Computed values

Q: What does DFT-r2SCAN give for La6Mg23As (Fm-3m)?
A: The E_form is -0.25 eV/atom.

Task: estimate the r²SCAN+U result for LiSrLa3FeO8 (Amm2).
Answer: Curie–Weiss θ -40 K

Task: estimate the DFT-r2SCAN result for the TiNbFe4Sn2(112) surface (P4/mmm).
Answer: work function 4.49 eV

Q: What does DFT-PBEsol give for Ti5In4Ga (P4/mmm)?
A: The E_form is -0.28 eV/atom.

Q: What does DFT-r2SCAN give for wurtzite-derived Mg2PN3 ((100)-plane biaxial strain: +2%) (remark: without LO-TO splitting)?
A: The highest-frequency Γ mode without LO–TO splitting is 989 cm⁻¹.

Task: estimate the DFT-r2SCAN result for half-Heusler MnCoTe (under uniaxial strain of +1.5% in the [111] direction).
Answer: min. optical phonon freq. at Γ (imag. as negative) 180.2 cm⁻¹

Task: estimate the DFT-r2SCAN result for AgS2 (Cc).
Answer: convex hull distance ΔE_hull 75 meV atom⁻¹, cohesive energy E_c 2.93 eV/atom and crystallographic density D_x 4.39 g/cm^3

Q: What does DFT-r2SCAN give for SrTiIrO6 (P312) (at 600 K)?
A: The phonon thermal conductivity is 2.0 W/(m K), the k_L (no isotope scattering) is 2.0 W/(m K), the polycrystalline lattice thermal conductivity (100 nm grain size) is 1.7 W/(m K), the phonon thermal diffusivity is 0.70 mm²/s, the isochoric heat capacity per unit volume is 2.79 MJ/(m³ K) and the heat-capacity-weighted phonon–phonon linewidth in per cent of frequency is 7.7.

Task: estimate the r²SCAN+rVV10 result for Ag2CuSbTe4 (I-42m).
Answer: bare intraband plasma frequency ħω_p 2.08 eV, lowest of the three principal unscreened plasma energies 1.70 eV, lowest plasmon energy 13.95 eV, solar absorptance of an opaque sample 66 %, luminous transmittance T_lum for a 10 nm thin film 45 % and width of the hyperbolic region 0.00 eV

Q: What does DFT-PBEsol give for V6GeSi (Pm-3) (at 6 GPa)?
A: The electronic DOS in a window of about ±0.2 eV centered on the Fermi energy is 1.459 states/eV per atom.

Task: estimate the r²SCAN with spin–orbit coupling result for hole-type charge carriers in cubic perovskite RbCaH3.
Answer: maximum PF/τ at 300 K 30 ×10¹⁰ W/(m K² s), maximum PF/τ at 600 K 37 ×10¹⁰ W/(m K² s) and maximum PF/τ at 900 K 34 ×10¹⁰ W/(m K² s)

Task: estimate the DFT-r2SCAN result for VMo5Al2 (P-4m2).
Answer: plasma frequency 3.19 eV, root-mean-square Fermi velocity 4.41 ×10⁵ m/s, resistivity–mean free path product (ρλ) 22.0 ×10⁻¹⁶ Ω m², ω_p,min 3.11 eV, Drude plasma energy (maximum over directions) 3.22 eV and resistivity scaling figure of merit ρλ for the best axis 21.5 ×10⁻¹⁶ Ω m²

Q: What does DFT-r2SCAN give for V4Fe3Ru (P4/mmm)?
A: The average volume per atom is 12.7 Å³ per atom.

Task: estimate the DFT-HSE06 result for O-doped TiC(111)/4H-SiC(000-1) interface (O on C site) (3.05 x 10^14 cm^-2) (remark: the cell has a built-in field; a lone dopant may differ; an idealized interface; the same calculation in r2SCAN failed its lab check on Si and Ge).
Answer: barrier height for electrons (Φ_B,n) 0.57 eV and barrier height for hole injection from the contact 2.57 eV

Q: What does DFT-r2SCAN give for Na2NpO2Cl4 (C2/m)?
A: The m_e* is 6.90 mₑ.

Task: estimate the r²SCAN+rVV10 result for CrTe2 (P63/mmc).
Answer: Fermi-level DOS including spin-orbit effects 0.45 per eV per atom

Q: What does DFT-r2SCAN give for PrCuSn2 (Cmcm)?
A: The shortest Cu–Sn bond length is 2.49 Å and the shortest Pr–Sn bond length is 3.39 Å.

Q: What does DFT-HSE06 give for Pa2MoO6 (I4/mmm)?
A: The calculated energy gap is 0.60 eV.

Q: What does DFT-r2SCAN give for Chevrel-phase UMo6S8?
A: The calculated energy gap is 0.00 eV.

Task: estimate the DFT-PBEsol result for Ge2PbC2 (C2/m).
Answer: E_form 0.66 eV/atom

Q: What does r²SCAN+rVV10 give for NaInTe2 (I4/mcm)?
A: The calculated energy gap is 0.95 eV.

Task: estimate the DFT-r2SCAN result for La5Zn4Sn (P4/mmm).
Answer: occupation n_5s per Sn atom 1.4, occupied Sn 5s band center relative to the Fermi level -7.19 eV, occupation n_5p per Sn atom 2.7 and occupied Sn 5p band center relative to the Fermi level -1.95 eV

Q: What does PBEsol+DMFT at 600 K give for VS (Pmmn)?
A: The magnetic-ion character at the poorer band edge in DMFT, set to 0 if gapless or if a wide band determines the gap is 86 %.

Task: estimate the r²SCAN+U+rVV10 shifted to the HSE06 gap result for (NH4)2Be2NiF8·6H2O (P21/c).
Answer: RI at 589 nm (along a) 1.41, refractive index along the b axis at 589 nm 1.42 and refractive index n for 589 nm light polarised normal to (001) 1.42